Calculated properties

crystal & symmetry & system & method & result \\
\hline
Sr2IrZn3Sn4 & P-4m2 & - & r²SCAN & wavelength of the dip in R(λ) 390 nm; minimum reflectance of the dip 46 % \\
Lu16NbV15O64 & I-4m2 & - & r²SCAN & heat of formation -3.25 eV/atom \\
magnesium cadmium sulfide Mg2CdS3 & Fdd2 & - & r2SCAN+SOC & spin splitting of the valence band 0.00 meV; SOC-induced conduction-band spin splitting 0.00 meV \\
InGa3P3As & R3m & - & OFR2 & average volume per atom 21.9 Å^3/atom \\
orthorhombic CuSbS2(001)/cubic PbS(111) heterojunction & - & - & r2SCAN+rVV10 with HSE06 band edges & valence band offset of CuSbS2 with respect to PbS -0.97 eV \\
strontium indium germanide Sr5InGe2 & I4/mcm & - & r²SCAN & Sr 4d partial density of states at the Fermi level per eV per Sr atom 0.18; In 5s partial density of states at the Fermi level per eV per In atom 0.002; In 5p partial density of states at the Fermi level per eV per In atom 0.61; Ge 4s partial density of states at the Fermi level per eV per Ge atom 0.002; Ge 4p partial density of states at the Fermi level per eV per Ge atom 0.34 \\
K2ZnCoF6 & P4/mmm & - & r2SCAN+U & average volume per atom 13.3 Å^3/atom \\
magnesium mercury telluride MgHgTe2 & P3m1 & 4 GPa & HSEsol & theoretical energy band gap 1.17 eV \\
Ba2RuC18H18Cl6 & P-3 & - & r2SCAN+rVV10 & bulk modulus B0 46 GPa \\
lithium calcium lanthanum fluoride Li2CaLaF8 & I-4 & - & r²SCAN & Li–F nearest-neighbor distance 1.87 Å; Ca–F nearest-neighbor distance 2.34 Å; La–F nearest-neighbor distance 2.40 Å \\
Ca2Co3Zn & R-3m & - & GGA-PBEsol & average volume per atom 15.5 Å^3/atom \\
Ac2(CN2)NCl & Cmmm & - & r²SCAN & E_hull 0.0 meV/atom; cohesive energy of the solid 5.87 eV/atom; ρ_calc 6.43 g/cm3; DFT+SOC formation energy -1.537 eV/atom \\